| compound | space group | functional | result |
|---|---|---|---|
| Cu₄AgZn₂ | Immm | r²SCAN | unit cell volume (Z = 2) 184.7 Å³; volume per atom 13.19 Å³ |
| half-Heusler TiPtGe | - | r²SCAN+SOC | conventional cell volume 209.9 Å³; number of formula units Z 4 |
| Pd23SnSb12Te12 | R3 | r²SCAN | cell volume (hexagonal axes, Z = 3) 3112 Å³; volume per atom 21.61 Å³ |
| V5Cr3 | P4/mmm | mBEEF | volume of the conventional unit cell 97.59 Å³; number of formula units Z 1 |
| Ba₂Pd₆SiB | R3̄m | r²SCAN | cell volume (hexagonal axes) 572.7 Å³; number of formula units Z 3 |
| Mo₄S₇Te | R3m | GFN1-xTB (tight binding) | volume of the conventional unit cell (hexagonal axes) 673.0 Å³; number of formula units Z 3 |
| yttrium titanium tantalum oxide | P3̄1c | DFT-LDA | conventional cell volume 215.6 Å³; number of formula units Z 2 |
| CoNiPtSi₃ | Pm | BEEF-vdW | unit-cell volume 151.6 Å³; number of formula units Z 2 |